With DFT-r2SCAN, we obtain for ordered LaIn0.2Ga0.8 (P4/mmm) a n(In 5p) per atom summed over filled states of 1.9, an occupied In 5p band center relative to the Fermi level of -1.42 eV, a n(Ga 4s) per atom summed over filled states of 1.2, an occupied Ga 4s band center relative to the Fermi level of -5.89 eV, a n(Ga 4p) per atom summed over filled states of 1.9 and an occupied Ga 4p band center relative to the Fermi level of -1.43 eV.